DFT results

r2SCAN predicts that Mg4Ag4Ga3 [C2/m, #12] has a DOS at EF of 0.25 per eV per atom.
r2SCAN predicts that SrScMg2In4 [R-3m, #166] has a DOS at EF of 0.42 per eV per atom.
r2SCAN predicts that ErCr4Al8 [I4/mmm, #139] has a DOS at EF of 0.29 per eV per atom.
r2SCAN gives LaRh5SbP2 [P4/mmm] a DOS at EF of 0.31 per eV per atom.
r2SCAN predicts that ErCu2Si2 [I4/mmm, #139] has a DOS at EF of 0.22 per eV per atom.
r2SCAN predicts that Y2Al3Ge [Pmm2] has a DOS at EF of 0.35 per eV per atom.
r2SCAN predicts that calcium ruthenium trioxide [R-3c, #167] has a DOS at EF of 0.33 per eV per atom.
r2SCAN gives ScRu2SiC [Cmcm] a DOS at EF of 0.50 per eV per atom.